Calculated properties

K2PI5 in I4mm, #107 | r²SCAN+rVV10 | energy above the ground-state hull: 69 meV per atom | E_coh: 2.39 eV atom⁻¹ | calculated density: 3.70 g cm⁻³ | formation energy per atom including spin-orbit coupling: -0.800 eV atom⁻¹
C12H14N2O4Zn in P-1 | r²SCAN+rVV10 | energy above the ground-state hull: 227 meV per atom | E_coh: 4.76 eV atom⁻¹ | calculated density: 1.70 g cm⁻³
BaCu(SeO3)2 in P21/c | r2SCAN | energy above the ground-state hull: 6 meV per atom | E_coh: 4.24 eV atom⁻¹ | calculated density: 4.83 g cm⁻³
C8H10Cl2N6Zn in C2/c, #15 | r²SCAN+rVV10 | energy above the ground-state hull: 152 meV per atom | E_coh: 4.62 eV atom⁻¹ | calculated density: 1.87 g cm⁻³
CdHfO3 in Pnma | r2SCAN | energy above the ground-state hull: 18 meV per atom | E_coh: 5.96 eV atom⁻¹ | calculated density: 9.05 g cm⁻³ | formation energy per atom including spin-orbit coupling: -2.762 eV atom⁻¹
BiCd4O(BO3)3 in Cm | r2SCAN | energy above the ground-state hull: 3 meV per atom | E_coh: 4.84 eV atom⁻¹ | calculated density: 6.42 g cm⁻³ | formation energy per atom including spin-orbit coupling: -1.837 eV atom⁻¹
GeSb4Te6S in P-3m1, #164 | r²SCAN+rVV10 | energy above the ground-state hull: 18 meV per atom | E_coh: 2.92 eV atom⁻¹ | calculated density: 6.16 g cm⁻³ | formation energy per atom including spin-orbit coupling: -0.129 eV atom⁻¹
Ra2FePuO6 in Fm-3m, #225 | r²SCAN+U | energy above the ground-state hull: 0.0 meV per atom | calculated density: 9.38 g cm⁻³
CsTlCdBr4 in P21/m, #11 | r²SCAN+rVV10 | energy above the ground-state hull: 44 meV per atom | E_coh: 2.78 eV atom⁻¹ | calculated density: 5.13 g cm⁻³ | formation energy per atom including spin-orbit coupling: -1.270 eV atom⁻¹
K8SnP4 in Fd-3m, #227 | r²SCAN+rVV10 | energy above the ground-state hull: 0.0 meV per atom | E_coh: 2.41 eV atom⁻¹ | calculated density: 2.17 g cm⁻³ | formation energy per atom including spin-orbit coupling: -0.483 eV atom⁻¹
NaSi3BO8 in P-1 | r2SCAN | energy above the ground-state hull: 0.0 meV per atom | E_coh: 6.25 eV atom⁻¹ | calculated density: 2.78 g cm⁻³ [observed: density = 2.77 g/cm³ (reedmergnerite, from X-ray cell)]
Mg3Ni5O8 in R-3m, #166 | r²SCAN+U | energy above the ground-state hull: 9 meV per atom | calculated density: 5.56 g cm⁻³